V2BaF12 [C2] | r2SCAN+rVV10 | constant-volume heat capacity (Cv, 50 K): 81 J/(mol K) | constant-volume heat capacity (Cv, 100 K): 158 J/(mol K) | constant-volume heat capacity (Cv, 200 K): 250 J/(mol K) | constant-volume heat capacity (Cv, 298 K): 298 J/(mol K) | constant-volume heat capacity (Cv, 600 K): 350 J/(mol K) | constant-volume heat capacity (Cv, 1000 K): 364 J/(mol K)
Al2GaPt2NiTi3 [Amm2] | r²SCAN | energy above the convex hull: 13 meV/atom | cohesive energy (E_coh): 5.30 eV atom⁻¹ | total DOS at the Fermi energy: 0.25 per eV per atom | bare linear specific-heat coefficient γb: 5.31 mJ/(mol K²) | ρ_calc: 8.83 g/cm³ | DFT+SOC formation energy: -0.840 eV atom⁻¹
Sc3TeS [P21/m] | r²SCAN | energy above the convex hull: 94 meV/atom | cohesive energy (E_coh): 4.77 eV atom⁻¹ | total DOS at the Fermi energy: 0.65 per eV per atom | bare linear specific-heat coefficient γb: 7.65 mJ/(mol K²) | ρ_calc: 4.61 g/cm³ | DFT+SOC formation energy: -1.309 eV atom⁻¹
Ce2Re2Si2C [C2/m] | r²SCAN | energy above the convex hull: 0.0 meV/atom | cohesive energy (E_coh): 6.33 eV atom⁻¹ | total DOS at the Fermi energy: 0.73 per eV per atom | bare linear specific-heat coefficient γb: 12.11 mJ/(mol K²) | ρ_calc: 9.38 g/cm³ | DFT+SOC formation energy: -0.610 eV atom⁻¹
Zn5AgSr6 [Cmmm] | r²SCAN | energy above the convex hull: 45 meV/atom | cohesive energy (E_coh): 1.92 eV atom⁻¹ | total DOS at the Fermi energy: 0.66 per eV per atom | bare linear specific-heat coefficient γb: 18.7 mJ/(mol K²) | ρ_calc: 4.53 g/cm³
Ir3Rh5 [P4/mmm] | r²SCAN | energy above the convex hull: 10 meV/atom | cohesive energy (E_coh): 6.09 eV atom⁻¹ | total DOS at the Fermi energy: 1.10 per eV per atom | bare linear specific-heat coefficient γb: 20.72 mJ/(mol K²) | ρ_calc: 16.29 g/cm³ | DFT+SOC formation energy: -0.027 eV atom⁻¹
ordered In0.5Ga0.5N [P-4m2] | PET-OMAD-S (machine-learned potential) | mean coefficient of linear thermal expansion at room temperature: 4.363 ×10⁻⁶ K⁻¹ | Grüneisen constant γ at room temperature: 0.849 | heat capacity at constant pressure (300 K): 37.88 J/(mol K) | entropy at 298.15 K: 40.08 J/(mol K)
Zn2MgLa2 [Cmmm] | r²SCAN | energy above the convex hull: 33 meV/atom | cohesive energy (E_coh): 2.77 eV atom⁻¹ | total DOS at the Fermi energy: 0.98 per eV per atom | bare linear specific-heat coefficient γb: 11.55 mJ/(mol K²) | ρ_calc: 5.43 g/cm³
AlLa5Te4 [I4/m] | r2SCAN+rVV10 | energy above the convex hull: 16 meV/atom | cohesive energy (E_coh): 5.04 eV atom⁻¹ | total DOS at the Fermi energy: 0.44 per eV per atom | bare linear specific-heat coefficient γb: 10.5 mJ/(mol K²) | ρ_calc: 6.05 g/cm³ | DFT+SOC formation energy: -1.547 eV atom⁻¹
CoZn2Ac3O9 [P-3m1] | r2SCAN+U | energy above the convex hull: 31 meV/atom | total DOS at the Fermi energy: 0.10 per eV per atom | bare linear specific-heat coefficient γb: 3.6 mJ/(mol K²) | ρ_calc: 9.19 g/cm³ | DFT+SOC formation energy: -2.560 eV atom⁻¹
V2Mn3Al [Cmmm] | PBEsol+DMFT | electronic heat capacity coefficient: 49.806 mJ/(mol K²)
MgAgLaTe3 [P21/m] | r2SCAN+rVV10 | constant-volume heat capacity (Cv, 50 K): 75.6 J/(mol K) | constant-volume heat capacity (Cv, 100 K): 120.6 J/(mol K) | constant-volume heat capacity (Cv, 200 K): 141.0 J/(mol K) | constant-volume heat capacity (Cv, 298 K): 145.8 J/(mol K) | constant-volume heat capacity (Cv, 600 K): 148.8 J/(mol K) | constant-volume heat capacity (Cv, 1000 K): 149.4 J/(mol K)
Ag3CuPd12 [P4/mmm] | r²SCAN | energy above the convex hull: 9 meV/atom | cohesive energy (E_coh): 3.89 eV atom⁻¹ | total DOS at the Fermi energy: 1.05 per eV per atom | bare linear specific-heat coefficient γb: 39.5 mJ/(mol K²) | ρ_calc: 11.43 g/cm³
Pt3Er [Pm-3m] | r²SCAN | lattice vibrational entropy at 50 K: 20.8 J/(mol K) | lattice vibrational entropy at 100 K: 64.4 J/(mol K) | lattice vibrational entropy at 200 K: 125.2 J/(mol K) | lattice vibrational entropy at 298 K: 163.6 J/(mol K) | lattice vibrational entropy at 600 K: 232.4 J/(mol K) | lattice vibrational entropy at 1000 K: 283.2 J/(mol K)
Ni5Ge [C2/m], (100) plane strained biaxially by -1% | PBEsol+DMFT | electronic heat capacity coefficient: 32.262 mJ/(mol K²)
MnFe2 [Immm] | PBEsol+DMFT (remark: not the ground state) | electronic heat capacity coefficient: 25.515 mJ/(mol K²)
CdGeP2 chalcopyrite | r²SCAN | mean coefficient of linear thermal expansion at room temperature: 5.449 ×10⁻⁶ K⁻¹ | Grüneisen constant γ at room temperature: 0.739 | heat capacity at constant pressure (300 K): 89.24 J/(mol K) | entropy at 298.15 K: 119.52 J/(mol K) [experiment: linear thermal expansion coefficient = 3.2 10⁻⁶/K (300 K), standard entropy = 135.6 J/(mol K)]
Au2CuPd [P4/mmm] | r²SCAN | energy above the convex hull: 14 meV/atom | cohesive energy (E_coh): 3.81 eV atom⁻¹ | total DOS at the Fermi energy: 0.30 per eV per atom | bare linear specific-heat coefficient γb: 2.88 mJ/(mol K²) | ρ_calc: 15.16 g/cm³ | DFT+SOC formation energy: -0.115 eV atom⁻¹
amorphous Si44B37P19 oxide | r2SCAN+rVV10 (remark: a learned potential made the glass) | vibrational entropy at 300 K: 1.68 k_B per atom | zero-point vibrational energy: 114 meV/atom
Bi4SbS7 [Cm] | r2SCAN+rVV10 | energy above the convex hull: 87 meV/atom | cohesive energy (E_coh): 3.21 eV atom⁻¹ | total DOS at the Fermi energy: 0.31 per eV per atom | bare linear specific-heat coefficient γb: 8.6 mJ/(mol K²) | ρ_calc: 6.44 g/cm³ | DFT+SOC formation energy: -0.263 eV atom⁻¹
CrFeRh2 [I-4m2] | r²SCAN | energy above the convex hull: 75 meV/atom | cohesive energy (E_coh): 4.88 eV atom⁻¹ | total DOS at the Fermi energy: 0.87 per eV per atom | bare linear specific-heat coefficient γb: 8.20 mJ/(mol K²) | ρ_calc: 9.67 g/cm³
ordered Sc5Ge1.5Si1.5 [P-62m] | r²SCAN | energy above the convex hull: 0.0 meV/atom | cohesive energy (E_coh): 4.98 eV atom⁻¹ | total DOS at the Fermi energy: 0.56 per eV per atom | bare linear specific-heat coefficient γb: 10.56 mJ/(mol K²) | ρ_calc: 3.93 g/cm³
Ru2YLa3 [C2/m] | r²SCAN | energy above the convex hull: 83 meV/atom | cohesive energy (E_coh): 4.99 eV atom⁻¹ | total DOS at the Fermi energy: 0.64 per eV per atom | bare linear specific-heat coefficient γb: 9.00 mJ/(mol K²) | ρ_calc: 6.80 g/cm³
Ga5AgSr2 [Cmcm] | r²SCAN | energy above the convex hull: 56 meV/atom | cohesive energy (E_coh): 3.02 eV atom⁻¹ | total DOS at the Fermi energy: 0.34 per eV per atom | bare linear specific-heat coefficient γb: 6.40 mJ/(mol K²) | ρ_calc: 5.85 g/cm³
Zn2AuMgLa [Imm2] | r²SCAN | energy above the convex hull: 46 meV/atom | cohesive energy (E_coh): 2.89 eV atom⁻¹ | total DOS at the Fermi energy: 0.57 per eV per atom | bare linear specific-heat coefficient γb: 6.70 mJ/(mol K²) | ρ_calc: 7.64 g/cm³ | DFT+SOC formation energy: -0.506 eV atom⁻¹
ZrTi2Sb3 [Pmc21] | r²SCAN | energy above the convex hull: 63 meV/atom | cohesive energy (E_coh): 4.37 eV atom⁻¹ | total DOS at the Fermi energy: 0.39 per eV per atom | bare linear specific-heat coefficient γb: 5.52 mJ/(mol K²) | ρ_calc: 6.73 g/cm³ | DFT+SOC formation energy: -0.588 eV atom⁻¹
pyrochlore Mn2Sb2O7 | r2SCAN+U | constant-volume heat capacity (Cv, 50 K): 38 J/(mol K) | constant-volume heat capacity (Cv, 100 K): 97 J/(mol K) | constant-volume heat capacity (Cv, 200 K): 172 J/(mol K) | constant-volume heat capacity (Cv, 298 K): 210 J/(mol K) | constant-volume heat capacity (Cv, 600 K): 253 J/(mol K) | constant-volume heat capacity (Cv, 1000 K): 266 J/(mol K)
AlAuSm [Pnma] | r²SCAN (remark: 4f levels left out) | energy above the convex hull: 0.0 meV/atom | total DOS at the Fermi energy: 0.58 per eV per atom | bare linear specific-heat coefficient γb: 4.11 mJ/(mol K²) | ρ_calc: 9.61 g/cm³ | DFT+SOC formation energy: -0.858 eV atom⁻¹
In6Cu4Y [I-42m] | r²SCAN | energy above the convex hull: 44 meV/atom | cohesive energy (E_coh): 3.28 eV atom⁻¹ | total DOS at the Fermi energy: 0.27 per eV per atom | bare linear specific-heat coefficient γb: 7.0 mJ/(mol K²) | ρ_calc: 7.77 g/cm³
Bi2FeZr3Hf3 [P-62m] | PBEsol+DMFT | electronic heat capacity coefficient: 25.920 mJ/(mol K²)
CuPdCo4 [P-6], lattice fixed to that of Co4NiCu | PBEsol+DMFT | electronic heat capacity coefficient: 121.26 mJ/(mol K²)
Ba2Ga2As2P [C2/m] | r2SCAN+rVV10 | energy above the convex hull: 112 meV/atom | cohesive energy (E_coh): 3.76 eV atom⁻¹ | total DOS at the Fermi energy: 0.15 per eV per atom | bare linear specific-heat coefficient γb: 2.52 mJ/(mol K²) | ρ_calc: 5.28 g/cm³